First-principles data

- CaFeIn3O4 (C2/m): DFT (r2SCAN) (remark: the magnetic order is undecided) maximum local magnetic moment 3.35 μB, magnetisation μ_0M 0.26 T, abs((N_↑ − N_↓)/(N_↑ + N_↓)) at E_F 36 %, energy by which FM order is favored over the best competing order 0.0 meV per magnetic atom
- orthorhombic Nd5CoTe2 (Pbam, no. 55): DFT (r2SCAN) (remark: 4f moments left out) maximum local magnetic moment 1.13 μB, magnetisation μ_0M 0.00 T, abs((N_↑ − N_↓)/(N_↑ + N_↓)) at E_F 0.00 %, energy by which FM order is favored over the best competing order -10 meV per magnetic atom